We ran DFT-r2SCAN on Au1 Ca1 Mg1 Zn1 (space group F-43m, no. 216) and found that its ε_2^inter(3 eV) is 2.7 and its ε_2^inter(5 eV) is 5.1.